DFT results

C substituting for N (next to 3 Cr and 3 Ti) in TiMo2CrN4 [Cm] (1 in 16) was studied in DFT-HSE06 (remark: doubtful: the cells may differ in a second way, such as a distortion that only some of them made, so their differences needn't come from the stated change), where its net μ_spin per cell equals 2.266 μB and its maximum atom-resolved spin moment equals 2.421 μB.
A neutral sodium-on-lead antisite (site 1 of 2) in KNaPb₂Br₆ [R3, No. 146] (30-atom simulation cell) was studied in DFT-r2SCAN (remark: doubtful: the moment doesn't fit the electron count, so bands are partly filled on this k-mesh), where its net μ_spin per cell equals 0.570 μB and its maximum atom-resolved spin moment equals 0.041 μB.
Nitrogen replacing oxygen in cubic spinel CuRh₂O₄ (substituted fraction x = 1/16) was studied in DFT-HSE06, where its net μ_spin per cell equals 3 μB and its maximum atom-resolved spin moment equals 0.726 μB.
Te substituting for I (site 2 of 3) in Zr2I5Cl [Amm2] (5% Te) was studied in HSE06+D3(BJ) (remark: doubtful), where its net μ_spin per cell equals 1 μB.
Au substituting for Mg in MgHfN2 [I41/amd] (1 in 8) was studied in vdW-DF2 (remark: doubtful), where its net μ_spin per cell equals 0.374 μB and its maximum atom-resolved spin moment equals 0.125 μB.
Within r²SCAN+rVV10, cobalt replacing magnesium (site 1 of 2) in Mg₃V₂O₈ (magnesium orthovanadate) [Cmce, No. 64] (substituted fraction x = 1/6) is found to have a net μ_spin per cell of 3 μB and a maximum atom-resolved spin moment of 2.585 μB.
A neutral oxygen-site vacancy (site 2 of 3) in Rb₄K₂Fe₂O₅ [Cm, No. 8] (26-atom simulation cell) was studied in DFT-r2SCAN (remark: doubtful), where its net μ_spin per cell equals 0.000 μB.
Within DFT-r2SCAN, a neutral arsenic-site vacancy (site 1 of 3) in GaAl₅P₃As₃ [Pm, No. 6] (24-atom simulation cell) (remark: doubtful) is found to have a net μ_spin per cell of 0.923 μB.